Compound  Space group  Case  Functional  Remark  Result
β-Ga2O3  C2/m  Ge on Ga's site next to interstitial O  DFT-HSE06  -  association energy (energy released on pairing) for Fermi level at the host's own trapped hole's level -0.61 eV; association energy (energy released on pairing) for EF at midgap -0.01 eV; association energy (energy released on pairing) for EF at the CBM 1.20 eV; association energy (energy released on pairing) for neutral pair from neutral constituents 1.21 eV
4H-silicon carbide  -  silicon divacancy  DFT-r2SCAN  v_Si–v_Si(-3) can rearrange into a lower defect; the host may rearrange around v_Si–v_Si(-3); v_Si can rearrange into a lower defect  association energy (energy released on pairing) for Vac_{Si} (q = -2) + Vac_{Si} (q = -1) ⇌ (Vac_{Si}–Vac_{Si}) (q = -3) -0.83 eV